Simulation summary

AgNiF3 (R-3c) by HSE → max abs(m) in Ni atomic spheres 1.75 Bohr magnetons
GdY3Fe4O12 (Pm) by HSE → max abs(m) in Gd atomic spheres 6.86 Bohr magnetons, max abs(m) in Fe atomic spheres 3.99 Bohr magnetons
CuMgMn3O8 (C2/m) by HSE → max abs(m) in Mn atomic spheres 3.40 Bohr magnetons, max abs(m) in Cu atomic spheres 1.02 Bohr magnetons, max abs(m) in O atomic spheres 0.21 Bohr magnetons
BaCu2V2O8 (P-1) by HSE → max abs(m) in Cu atomic spheres 0.75 Bohr magnetons
inverse spinel copper(II) gallate (P4122) by HSE → max abs(m) in Cu atomic spheres 0.77 Bohr magnetons
NaCeCuCl6 (C2/c) by HSE → max abs(m) in Ce atomic spheres 0.97 Bohr magnetons, max abs(m) in Cu atomic spheres 0.70 Bohr magnetons
Cs2TaI4Br2 (C2/m) by HSE → max abs(m) in Ta atomic spheres 0.59 Bohr magnetons
Mn6O5F7 (C2) by HSE → max abs(m) in Mn atomic spheres 3.64 Bohr magnetons, max abs(m) in O atomic spheres 0.12 Bohr magnetons
NaTlMnBr6 (P312) by HSE → max abs(m) in Mn atomic spheres 4.54 Bohr magnetons
KSr2MnBr8 (P2/m) by HSE → max abs(m) in Mn atomic spheres 3.99 Bohr magnetons
Cs2CdCrCl6 (I4/mmm) by HSE → max abs(m) in Cr atomic spheres 3.46 Bohr magnetons
C18H28CuF2N4O6 (P-1) by HSE → max abs(m) in Cu atomic spheres 0.71 Bohr magnetons
Cs3MnCl5 (I4/mcm) by HSE → max abs(m) in Mn atomic spheres 4.31 Bohr magnetons
niobium ditelluride (P-6m2) by HSE → max abs(m) in Nb atomic spheres 0.70 Bohr magnetons
Na2TlMnF8 (C2/m) by HSE → max abs(m) in Mn atomic spheres 3.26 Bohr magnetons
MgV5O10 (P1) by HSE → max abs(m) in V atomic spheres 1.49 Bohr magnetons
HgV2Cl4 (C2/m) by HSE → max abs(m) in V atomic spheres 2.48 Bohr magnetons
inverse weberite MnFeF5·2H2O by HSE → max abs(m) in Mn atomic spheres 4.26 Bohr magnetons, max abs(m) in Fe atomic spheres 4.12 Bohr magnetons, max abs(m) in F atomic spheres 0.14 Bohr magnetons [measured: MnFeF5(H2O)2 (phase not stated): ordered moment 4.93 μB (for Mn, 1.5 K, Mn2+, neutron powder diffraction), ordered moment 3.43 μB (for Fe, 1.5 K, Fe3+, neutron powder diffraction)]
MgMn2(BO3)2 (R-3) by HSE → max abs(m) in Mn atomic spheres 4.17 Bohr magnetons
NaCeP2O7 (Pnma) by HSE → max abs(m) in Ce atomic spheres 0.94 Bohr magnetons
FeSc2SnO6 (P1) by HSE → max abs(m) in Fe atomic spheres 3.43 Bohr magnetons
Ce2PmSmN4 (P2/m) by HSE (remark: 4f moments left out) → max abs(m) in Ce atomic spheres 0.82 Bohr magnetons
BiTiSe2 (P2/c) by HSE → max abs(m) in Ti atomic spheres 0.69 Bohr magnetons
MnIn2F6 (P-1) by HSE → max abs(m) in Mn atomic spheres 4.17 Bohr magnetons
LaMn2CmO6 (Pmc21) by HSE → largest site-projected moment magnitude in the curium atomic spheres 6.44 Bohr magnetons, max abs(m) in Mn atomic spheres 3.33 Bohr magnetons
ordered Sr0.75Ca0.25FeO3 (Amm2) by HSE → max abs(m) in Fe atomic spheres 3.52 Bohr magnetons
Cs2LiCr3F12 (R-3m) by HSE → max abs(m) in Cr atomic spheres 2.39 Bohr magnetons
Cs2VI5Cl (Cm) by HSE → max abs(m) in V atomic spheres 1.55 Bohr magnetons, max abs(m) in I atomic spheres 0.21 Bohr magnetons
NaFeCr2O8 (C2/m) by HSE → max abs(m) in Fe atomic spheres 4.04 Bohr magnetons
BaNiCo2Cl8 (P-3) by HSE → max abs(m) in Co atomic spheres 2.59 Bohr magnetons, max abs(m) in Ni atomic spheres 1.67 Bohr magnetons
TlFeI3 (Pnma) by HSE → max abs(m) in Fe atomic spheres 3.63 Bohr magnetons
chromium pentafluoride (P21) by HSE → max abs(m) in Cr atomic spheres 0.83 Bohr magnetons